DFT results

LiFe<sub>6</sub>P<sub>4</sub> (P-6m2)
functional: r2SCAN
total magnetic moment: 10.47 μB/formula unit

K<sub>3</sub>Au<sub>3</sub>Sb<sub>2</sub> (R-3m)
functional: r²SCAN+rVV10
total magnetic moment: 0.00 μB/formula unit

Be<sub>5</sub>Te<sub>3</sub>Se<sub>2</sub> (C2)
functional: r²SCAN+rVV10
total magnetic moment: 0.00 μB/formula unit

LaPdSb<sub>2</sub> (P4/nmm)
functional: r²SCAN+rVV10
total magnetic moment: 0.00 μB/formula unit

HfRu<sub>2</sub>Si<sub>2</sub> (I4/mmm)
functional: r2SCAN
total magnetic moment: 0.00 μB/formula unit

CsBe<sub>3</sub>MnF<sub>9</sub> (P-6c2)
functional: r2SCAN
remark: another spin order may be lower
total magnetic moment: 5.00 μB/formula unit

ErYN<sub>2</sub> (R-3m)
functional: r²SCAN+rVV10
remark: 4f moments left out
total magnetic moment: 0.00 μB/formula unit

KAuH<sub>2</sub> (P4/mmm)
functional: r2SCAN
total magnetic moment: 0.00 μB/formula unit